DFT results

Formula	Symmetry	Method	Result
Hf1 N1 Sc1 Zr2	P4/mmm, #123	DFT-PBEsol	unit cell volume (Z = 1) 91.20 Å³
SrSc3Zn2	P4/mmm	PET-OMAD-S (machine-learned potential)	unit cell volume (6 atoms) 138.6 Å³
In3 Lu2 P5	R3m, #160	r2SCAN+rVV10	unit cell volume (hexagonal axes, Z = 3) 717.0 Å³
Ag1 Co1 Cu1	C2/m, #12	DFT-r2SCAN	unit cell volume 160.2 Å³; number of atoms in the cell 12; volume per atom 13.35 Å³